Computed values

With r2SCAN, we obtain for zinc-blende aluminum arsenide (F-43m, No. 216) a mean sound velocity (Debye average) of 3.85 km s⁻¹, a maximum sound velocity over all directions of 6.45 km s⁻¹, a minimum acoustic velocity v_min over all propagation directions of 2.88 km s⁻¹, a polycrystalline specific acoustic impedance ρv_L of 22.4 MRayl and a Cahill's glass limit of the phonon thermal conductivity at 300 K of 0.80 W/(m K).